First-principles data

Task: estimate the PET-OMat-S (machine-learned potential) result for IrTaV (space group Pnma, #62).
Answer: volume of the conventional unit cell 190.3 Å³, number of formula units Z 4 and volume per atom 15.86 Å³

Task: estimate the PBEsol result for BrI$_{3}$P$_{4}$Sn$_{4}$ (space group Cm, #8).
Answer: volume of the conventional unit cell 700.7 Å³ and number of formula units Z 2

Task: estimate the r2SCAN result for Fe$_{2}$HfLa (space group Pmm2, #25).
Answer: volume of the conventional unit cell (16 atoms) 330.2 Å³ and volume per atom 20.64 Å³

Task: estimate the PET-OMAD-S (machine-learned potential) result for ZrTi4N5 (space group Immm).
Answer: volume of the conventional unit cell (20 atoms) 196.6 Å³ and volume per atom 9.828 Å³

Task: estimate the r2SCAN result for Be$_{15}$Co$_{8}$Ta$_{6}$ (space group Fm$\bar{3}$m, #225).
Answer: volume of the conventional unit cell 1199 Å³ and number of formula units Z 4

Task: estimate the r2SCAN result for Na2MnTi2Se6 (space group C2/m).
Answer: volume of the conventional unit cell 507.8 Å³ and number of formula units Z 2

Task: estimate the r2SCAN result for KSr4(BO3)3 (space group Ama2).
Answer: volume of the conventional unit cell (68 atoms) 909.8 Å³

Q: What does SevenNet-l3i5 (machine-learned potential) give for Sr2Pt3AuSn4 (space group P-4m2)?
A: The volume of the conventional unit cell is 244.1 Å³, the number of atoms in the cell is 10 and the volume per atom is 24.41 Å³.

Q: What does PBEsol give for Co$_{2}$CrSi$_{2}$V (space group P2$_{1}$/m, #11)?
A: The volume of the conventional unit cell (Z = 2) is 138.0 Å³ and the volume per atom is 11.50 Å³.

Q: What does optB86b-vdW give for AsCs$_{2}$LiMgSe (space group C2/m, #12)?
A: The volume of the conventional unit cell (24 atoms) is 712.3 Å³ and the volume per atom is 29.68 Å³.

Q: What does r2SCAN give for Re2O7 (space group P-1)?
A: The volume of the conventional unit cell (Z = 2) is 270.4 Å³.

Task: estimate the HISS result for Ir$_{2}$Nb$_{3}$Ti$_{3}$ (space group Pmm2, #25).
Answer: volume of the conventional unit cell 128.9 Å³ and number of atoms in the cell 8

Q: What does r2SCAN+rVV10 give for AuRb$_{3}$Se$_{2}$ (space group R$\bar{3}$c, #167)?
A: The volume of the conventional unit cell (hexagonal axes) is 1373 Å³, the number of formula units Z is 6 and the volume per atom is 38.15 Å³.

Q: What does PBEsol give for C$_{3}$TaTi$_{3}$ (space group Cmcm, #63)?
A: The volume of the conventional unit cell (Z = 4) is 318.4 Å³.

Task: estimate the PBEsol result for HgLi$_{2}$SSiTe$_{3}$ (space group Cm, #8).
Answer: volume of the conventional unit cell (Z = 2) 432.0 Å³ and volume per atom 27.00 Å³

Task: estimate the LDA result for Cd$_{2}$MgSe$_{4}$Zn (space group P$\bar{4}$2m, #111).
Answer: volume of the conventional unit cell 200.6 Å³, number of atoms in the cell 8 and volume per atom 25.08 Å³

Q: What does r2SCAN+D4 give for As4Te6 (space group I-4)?
A: The volume of the conventional unit cell is 689.4 Å³, the number of formula units Z is 2 and the volume per atom is 34.47 Å³.

Q: What does PBE give for Ca$_{2}$LiPt (space group Fm$\bar{3}$m, #225)?
A: The volume of the conventional unit cell is 371.4 Å³ and the number of formula units Z is 4.

Q: What does r2SCAN give for MgNb2N4 (space group I-42d)?
A: The volume of the conventional unit cell is 345.0 Å³ and the number of atoms in the cell is 28.

Q: What does r2SCAN+U+rVV10 give for struvite-type NH$_{4}$CoPO$_{4}$·6H$_{2}$O?
A: The volume of the conventional unit cell (Z = 2) is 466.9 Å³ and the volume per atom is 8.050 Å³.

Task: estimate the SCAN result for ClInS$_{4}$Sb$_{2}$ (space group C2/m, #12).
Answer: volume of the conventional unit cell 793.0 Å³, number of atoms in the cell 32 and volume per atom 24.78 Å³

Q: What does r2SCAN+rVV10 give for CdMgS2 (space group P3m1)?
A: The volume of the conventional unit cell is 95.08 Å³ and the number of formula units Z is 1.

Task: estimate the vdW-DF-cx result for C$_{2}$MgNa$_{2}$O$_{6}$ (space group R$\bar{3}$, #148).
Answer: volume of the conventional unit cell (hexagonal axes, 33 atoms) 349.8 Å³

Q: What does MACE-MPA-0 (machine-learned potential) give for Au$_{3}$CoFeNi (space group Pm, #6)?
A: The volume of the conventional unit cell is 88.95 Å³, the number of atoms in the cell is 6 and the volume per atom is 14.82 Å³.